Formula	Symmetry	Case	Functional	Result
Ba1 Nb3 O6	P-62m, no. 189	-	PET-MAD, harmonic, at constant volume, on a structure that the potential relaxed and DFT didn't	harmonic vibrational heat capacity at T = 298 K using a machine-learning force field (MLFF) 193 J/(mol K)
antifluorite K2Se	Fm-3m, no. 225	-	DFT-PBEsol	isotropically averaged linear thermal expansion coefficient (TEC) at 300 K 26.31 10⁻⁶/K; Grüneisen constant γ at 300 K 1.284; isobaric heat capacity at 300 K 75.39 J/(mol K); S at 298.15 K 132.09 J/(mol K)
Hf1 K2 S3	P63/mcm, no. 193	-	r2SCAN+rVV10, harmonic	r2SCAN first phonon gap ω_top/ω_bottom (no gap = 1) 1; zero-point energy (ZPE) calculated with r2SCAN 32.0 meV per atom; vibrational entropy S_vib at 298 K (r2SCAN) 203.4 J/(mol K); molar heat capacity at constant volume at 298 K (harmonic, r²SCAN) 139.8 J/(mol K)
Li5 Np1 O6	C2/m, no. 12	element: Np	harmonic phonons in HSE06 (as a correction to r2SCAN's)	high-to-low edge ratio of the lowest-lying vibrational band gap with the HSE06 hybrid functional (1 for a gapless spectrum) 1.00; ZPE (HSE06) 64.7 meV per atom; vibrational entropy at 298 K (HSE06) 222 J/(mol K); heat capacity at 298 K in the harmonic approximation (HSE06) 234 J/(mol K); neptunium phonon band centre (HSE06 hybrid functional) 187 1/cm; HSE06-calculated mean force constant of the neptunium sublattice 977 N/m
I3 Mg1 Na1	R-3, no. 148	-	r2SCAN, harmonic, at constant volume	molar heat capacity at constant volume at 298 K (harmonic, r²SCAN) 121.5 J/(mol K)
Na1 Se2 Y1	R-3m, no. 166	-	PET-OMAD-S (machine-learned potential)	frequency of the lowest Γ-point optical mode (negative values denote imaginary frequencies) 117.5 1/cm; isotropically averaged linear thermal expansion coefficient (TEC) at 300 K 25.42 10⁻⁶/K; basal-plane linear expansion coefficient α_⊥ at 300 K 8.184 10⁻⁶/K; linear thermal expansion coefficient parallel to the c axis at 300 K 59.90 10⁻⁶/K; Grüneisen constant γ at 300 K 1.790; isobaric heat capacity at 300 K 100.08 J/(mol K)
Al1 B2 N3	Cmc21, no. 36	-	PET-OMAD-S (machine-learned potential)	isotropically averaged linear thermal expansion coefficient (TEC) at 300 K 2.270 10⁻⁶/K; Grüneisen constant γ at 300 K 0.744; isobaric heat capacity at 300 K 68.82 J/(mol K); S at 298.15 K 39.078 J/(mol K)
Al1 Cd2 Li1 S4	I-4, no. 82	-	a learned potential, harmonic, at constant volume, on a structure that the potential relaxed and DFT didn't	harmonic vibrational heat capacity at T = 298 K using a machine-learning force field (MLFF) 173.6 J/(mol K)